{"compound": "LaInWO6", "space_group": "P-31c", "system": "holes", "method": "r2SCAN+SOC", "remark": "The holes are so heavy that they may hop rather than move in bands, which the calculation assumes", "Seebeck coefficient α for a doping density of 1e+18/cm³ at 900 K [uV/K]": 886, "Seebeck coefficient α for a doping density of 1e+19/cm³ at 900 K [uV/K]": 688, "Seebeck coefficient α for a doping density of 1e+20/cm³ at 900 K [uV/K]": 490, "Seebeck coefficient α for a doping density of 1e+21/cm³ at 900 K [uV/K]": 293}
{"compound": "BaYAuTe2Se", "space_group": "Cmcm", "system": "holes", "method": "HSE06+SOC", "Seebeck coefficient α for a doping density of 1e+18/cm³ at 900 K [uV/K]": 546, "Seebeck coefficient α for a doping density of 1e+19/cm³ at 900 K [uV/K]": 352, "Seebeck coefficient α for a doping density of 1e+20/cm³ at 900 K [uV/K]": 183, "Seebeck coefficient α for a doping density of 1e+21/cm³ at 900 K [uV/K]": 71}
{"compound": "MgHgSe2", "space_group": "P3m1", "system": "holes", "method": "HSE06+SOC", "Seebeck coefficient α for a doping density of 1e+18/cm³ at 900 K [uV/K]": 639, "Seebeck coefficient α for a doping density of 1e+19/cm³ at 900 K [uV/K]": 455, "Seebeck coefficient α for a doping density of 1e+20/cm³ at 900 K [uV/K]": 267, "Seebeck coefficient α for a doping density of 1e+21/cm³ at 900 K [uV/K]": 114}
{"compound": "CaMg2WN4", "space_group": "Pmn2_1", "system": "free carriers (electrons)", "method": "HSE06+SOC", "Seebeck coefficient α for a doping density of 1e+18/cm³ at 900 K [uV/K]": -690, "Seebeck coefficient α for a doping density of 1e+19/cm³ at 900 K [uV/K]": -492, "Seebeck coefficient α for a doping density of 1e+20/cm³ at 900 K [uV/K]": -300, "Seebeck coefficient α for a doping density of 1e+21/cm³ at 900 K [uV/K]": -147}
{"compound": "ordered Rb1.5Na0.5BeF4", "space_group": "P-3m1", "system": "free carriers (electrons)", "method": "r2SCAN+SOC", "Seebeck coefficient α for a doping density of 1e+18/cm³ at 900 K [uV/K]": -554, "Seebeck coefficient α for a doping density of 1e+19/cm³ at 900 K [uV/K]": -357, "Seebeck coefficient α for a doping density of 1e+20/cm³ at 900 K [uV/K]": -172}
{"compound": "Cd3ZnS4", "space_group": "P-43m", "system": "holes", "method": "HSE06+SOC", "Seebeck coefficient α for a doping density of 1e+18/cm³ at 900 K [uV/K]": 752, "Seebeck coefficient α for a doping density of 1e+19/cm³ at 900 K [uV/K]": 553, "Seebeck coefficient α for a doping density of 1e+20/cm³ at 900 K [uV/K]": 357, "Seebeck coefficient α for a doping density of 1e+21/cm³ at 900 K [uV/K]": 172}
{"compound": "Sr3CaHf4O12", "space_group": "Pm", "system": "holes", "method": "r2SCAN+SOC", "Seebeck coefficient α for a doping density of 1e+18/cm³ at 900 K [uV/K]": 886, "Seebeck coefficient α for a doping density of 1e+19/cm³ at 900 K [uV/K]": 687, "Seebeck coefficient α for a doping density of 1e+20/cm³ at 900 K [uV/K]": 489, "Seebeck coefficient α for a doping density of 1e+21/cm³ at 900 K [uV/K]": 294}
{"compound": "AlF3 (aluminum fluoride)", "space_group": "Cmcm", "system": "holes", "method": "HSE06+SOC", "Seebeck coefficient α for a doping density of 1e+18/cm³ at 900 K [uV/K]": 854, "Seebeck coefficient α for a doping density of 1e+19/cm³ at 900 K [uV/K]": 656, "Seebeck coefficient α for a doping density of 1e+20/cm³ at 900 K [uV/K]": 458, "Seebeck coefficient α for a doping density of 1e+21/cm³ at 900 K [uV/K]": 260}
{"compound": "AuIrSe2", "space_group": "R-3m", "system": "holes", "method": "r2SCAN+SOC", "remark": "The undoped crystal's own electrons and holes change the coefficient by 10 μV/K or more up to 10¹⁸ per cm³ at 600 K and up to 10¹⁹ at 900 K, and the second set's often at heavier doping and lower temperature too. Those values, of which some even have their sign reversed, hang on the gap, and on giving electrons and holes the same relaxation time. r2SCAN usually makes a gap too narrow. HSE06 gives these bands a gap of 1.40 eV", "Seebeck coefficient α for a doping density of 1e+18/cm³ at 900 K [uV/K]": -180, "Seebeck coefficient α for a doping density of 1e+19/cm³ at 900 K [uV/K]": 387, "Seebeck coefficient α for a doping density of 1e+20/cm³ at 900 K [uV/K]": 334, "Seebeck coefficient α for a doping density of 1e+21/cm³ at 900 K [uV/K]": 146}
{"compound": "CaBiO3", "space_group": "R3", "system": "electrons", "method": "r2SCAN+SOC", "remark": "The electrons are so heavy that they may hop rather than move in bands, which the calculation assumes", "Seebeck coefficient α for a doping density of 1e+18/cm³ at 900 K [uV/K]": -826, "Seebeck coefficient α for a doping density of 1e+19/cm³ at 900 K [uV/K]": -627, "Seebeck coefficient α for a doping density of 1e+20/cm³ at 900 K [uV/K]": -428, "Seebeck coefficient α for a doping density of 1e+21/cm³ at 900 K [uV/K]": -226}
{"compound": "Mg2ZnS3", "space_group": "Cc", "system": "free carriers (electrons)", "method": "r2SCAN+SOC", "Seebeck coefficient α for a doping density of 1e+18/cm³ at 900 K [uV/K]": -472, "Seebeck coefficient α for a doping density of 1e+19/cm³ at 900 K [uV/K]": -278, "Seebeck coefficient α for a doping density of 1e+20/cm³ at 900 K [uV/K]": -126}
{"compound": "Ag2HgSiTe2Se2", "space_group": "C2", "system": "free carriers (electrons)", "method": "HSE06+SOC", "Seebeck coefficient α for a doping density of 1e+18/cm³ at 900 K [uV/K]": -439, "Seebeck coefficient α for a doping density of 1e+19/cm³ at 900 K [uV/K]": -265, "Seebeck coefficient α for a doping density of 1e+20/cm³ at 900 K [uV/K]": -152}
{"compound": "Ba2ZnGe2O7", "space_group": "P-42_1m", "system": "free carriers (electrons)", "method": "r2SCAN+SOC", "Seebeck coefficient α for a doping density of 1e+18/cm³ at 900 K [uV/K]": -518, "Seebeck coefficient α for a doping density of 1e+19/cm³ at 900 K [uV/K]": -322, "Seebeck coefficient α for a doping density of 1e+20/cm³ at 900 K [uV/K]": -144}
{"compound": "CaIr2P2", "space_group": "P3_221", "system": "holes", "method": "r2SCAN+SOC", "remark": "The undoped crystal's own electrons and holes change the coefficient by 10 μV/K or more up to 10¹⁸ per cm³ at 300 K, up to 10²⁰ at 600 K and up to 10²⁰ at 900 K, and the second set's often at heavier doping and lower temperature too. Those values, of which some even have their sign reversed, hang on the gap, and on giving electrons and holes the same relaxation time. r2SCAN usually makes a gap too narrow. HSE06 gives these bands a gap of 0.57 eV", "Seebeck coefficient α for a doping density of 1e+18/cm³ at 900 K [uV/K]": -60, "Seebeck coefficient α for a doping density of 1e+19/cm³ at 900 K [uV/K]": -41, "Seebeck coefficient α for a doping density of 1e+20/cm³ at 900 K [uV/K]": 124, "Seebeck coefficient α for a doping density of 1e+21/cm³ at 900 K [uV/K]": 162}
{"compound": "Nb2Co2InSb", "space_group": "I-42d", "system": "free carriers (electrons)", "method": "HSE06+SOC", "Seebeck coefficient α for a doping density of 1e+18/cm³ at 900 K [uV/K]": -364, "Seebeck coefficient α for a doping density of 1e+19/cm³ at 900 K [uV/K]": -523, "Seebeck coefficient α for a doping density of 1e+20/cm³ at 900 K [uV/K]": -334, "Seebeck coefficient α for a doping density of 1e+21/cm³ at 900 K [uV/K]": -155}
{"compound": "Ca5Ge3", "space_group": "I4/mcm", "system": "free carriers (electrons)", "method": "HSE06+SOC", "Seebeck coefficient α for a doping density of 1e+18/cm³ at 900 K [uV/K]": -36, "Seebeck coefficient α for a doping density of 1e+19/cm³ at 900 K [uV/K]": -37, "Seebeck coefficient α for a doping density of 1e+20/cm³ at 900 K [uV/K]": -44, "Seebeck coefficient α for a doping density of 1e+21/cm³ at 900 K [uV/K]": -58}
{"compound": "Sr4Al6CrO16", "space_group": "I-4m2", "system": "holes", "method": "HSE06+SOC", "Seebeck coefficient α for a doping density of 1e+18/cm³ at 900 K [uV/K]": 706, "Seebeck coefficient α for a doping density of 1e+19/cm³ at 900 K [uV/K]": 508, "Seebeck coefficient α for a doping density of 1e+20/cm³ at 900 K [uV/K]": 311, "Seebeck coefficient α for a doping density of 1e+21/cm³ at 900 K [uV/K]": 124}
{"compound": "SrSnO3", "space_group": "R-3c", "system": "holes", "method": "HSE06+SOC", "Seebeck coefficient α for a doping density of 1e+18/cm³ at 900 K [uV/K]": 827, "Seebeck coefficient α for a doping density of 1e+19/cm³ at 900 K [uV/K]": 629, "Seebeck coefficient α for a doping density of 1e+20/cm³ at 900 K [uV/K]": 431, "Seebeck coefficient α for a doping density of 1e+21/cm³ at 900 K [uV/K]": 237}
{"compound": "KHgF3", "space_group": "Pm-3m", "system": "electrons", "method": "r2SCAN+SOC", "remark": "The undoped crystal's own electrons and holes change the coefficient by 10 μV/K or more up to 10¹⁸ per cm³ at 900 K, and the second set's often at heavier doping and lower temperature too. Those values hang on the gap, and on giving electrons and holes the same relaxation time. r2SCAN usually makes a gap too narrow. HSE06 gives these bands a gap of 2.16 eV", "Seebeck coefficient α for a doping density of 1e+18/cm³ at 900 K [uV/K]": -435, "Seebeck coefficient α for a doping density of 1e+19/cm³ at 900 K [uV/K]": -316, "Seebeck coefficient α for a doping density of 1e+20/cm³ at 900 K [uV/K]": -138}
{"compound": "SrP2", "space_group": "P2_1/c", "system": "holes", "method": "r2SCAN+SOC", "remark": "The undoped crystal's own electrons and holes change the coefficient by 10 μV/K or more up to 10¹⁸ per cm³ at 900 K, and the second set's often at heavier doping and lower temperature too. Those values hang on the gap, and on giving electrons and holes the same relaxation time. r2SCAN usually makes a gap too narrow. HSE06 gives these bands a gap of 1.44 eV", "Seebeck coefficient α for a doping density of 1e+18/cm³ at 900 K [uV/K]": 583, "Seebeck coefficient α for a doping density of 1e+19/cm³ at 900 K [uV/K]": 486, "Seebeck coefficient α for a doping density of 1e+20/cm³ at 900 K [uV/K]": 293, "Seebeck coefficient α for a doping density of 1e+21/cm³ at 900 K [uV/K]": 131}
{"compound": "Ag2CdSiSeS3", "space_group": "Cm", "system": "holes", "method": "HSE06+SOC", "Seebeck coefficient α for a doping density of 1e+18/cm³ at 900 K [uV/K]": 718, "Seebeck coefficient α for a doping density of 1e+19/cm³ at 900 K [uV/K]": 519, "Seebeck coefficient α for a doping density of 1e+20/cm³ at 900 K [uV/K]": 322, "Seebeck coefficient α for a doping density of 1e+21/cm³ at 900 K [uV/K]": 140}
{"compound": "Ca5Al2P6", "space_group": "Pbam", "system": "free carriers (electrons)", "method": "HSE06+SOC", "Seebeck coefficient α for a doping density of 1e+18/cm³ at 900 K [uV/K]": -597, "Seebeck coefficient α for a doping density of 1e+19/cm³ at 900 K [uV/K]": -412, "Seebeck coefficient α for a doping density of 1e+20/cm³ at 900 K [uV/K]": -219, "Seebeck coefficient α for a doping density of 1e+21/cm³ at 900 K [uV/K]": -59}
{"compound": "Ag2Te4O11", "space_group": "P-1", "system": "free carriers (electrons)", "method": "HSE06+SOC", "Seebeck coefficient α for a doping density of 1e+18/cm³ at 900 K [uV/K]": -689, "Seebeck coefficient α for a doping density of 1e+19/cm³ at 900 K [uV/K]": -491, "Seebeck coefficient α for a doping density of 1e+20/cm³ at 900 K [uV/K]": -295, "Seebeck coefficient α for a doping density of 1e+21/cm³ at 900 K [uV/K]": -102}
{"compound": "CaO2 (calcium peroxide)", "space_group": "C2/c", "system": "free carriers (electrons)", "method": "r2SCAN+SOC", "Seebeck coefficient α for a doping density of 1e+18/cm³ at 900 K [uV/K]": -782, "Seebeck coefficient α for a doping density of 1e+19/cm³ at 900 K [uV/K]": -584, "Seebeck coefficient α for a doping density of 1e+20/cm³ at 900 K [uV/K]": -386, "Seebeck coefficient α for a doping density of 1e+21/cm³ at 900 K [uV/K]": -192}